- SnTeSe4 [P2/m, #10], T/K = 300: r²SCAN+rVV10 median heat-carrier speed in the most thermally conductive direction 1.7 km s⁻¹, median relaxation time of heat-carrying phonons along the highest-κ direction 12 ps
- Cs2SnAs2O6 [P-3m1], at 600 K: r²SCAN median heat-carrier speed in the most thermally conductive direction 1.9 km s⁻¹, median relaxation time of heat-carrying phonons along the highest-κ direction 1.3 ps
- Fe(SeO4)F [C2/c, #15], T/K = 600: r²SCAN+U median heat-carrier speed in the most thermally conductive direction 2.4 km s⁻¹, median relaxation time of heat-carrying phonons along the highest-κ direction 1.7 ps
- CrPSeS3 [C2/m, #12], T/K = 600: r²SCAN+rVV10 median heat-carrier speed in the most thermally conductive direction 2.7 km s⁻¹, median relaxation time of heat-carrying phonons along the highest-κ direction 12 ps
- LiAg3O2 [Ibam], at 300 K: r²SCAN median heat-carrier speed in the most thermally conductive direction 1.6 km s⁻¹, median relaxation time of heat-carrying phonons along the highest-κ direction 3.2 ps
- clinopyroxene ZnSiO3 [C2/c], at 600 K: r²SCAN median speed of the phonons responsible for heat conduction along the hardest heat-flow direction 2.1 km s⁻¹, median heat-carrier lifetime in the least thermally conductive direction 2.0 ps
- PrCd3P3 [P6_3/mmc, #194], T/K = 300: r²SCAN median speed of the phonons responsible for heat conduction along the hardest heat-flow direction 1.4 km s⁻¹, median heat-carrier lifetime in the least thermally conductive direction 5.1 ps
- NdYbS3 [Cmcm, #63], T/K = 600: r²SCAN median heat-carrier speed in the most thermally conductive direction 1.7 km s⁻¹, median relaxation time of heat-carrying phonons along the highest-κ direction 3.5 ps